Simulation summary

Formula; Space group; Theory; Net moment [μB/formula unit]
MgMn6Si6 (magnesium manganese silicide); P6/mmm, no. 191; r2SCAN meta-GGA; 0.00
KBaCa2Sb2F; Cmcm, no. 63; r2SCAN meta-GGA; 0.00